First-principles data

Crystal; Symmetry; Theory; Result
Ba2SrV2O8; R-3m; PET-MAD-S 1.6+D3(BJ) (machine-learned potential); cell volume (hexagonal axes, 39 atoms) 591.6 Å³
HfW2Se4Te2; P3m1, No. 156; rVV10; "cell volume 217.4 Å³; number of atoms in the cell 9"
Cu2Se; F-43m; PBEsol; cell volume (12 atoms) 183.8 Å³
RbYS2; R-3m; PBEsol; "cell volume (hexagonal axes) 316.9 Å³; number of atoms in the cell 12"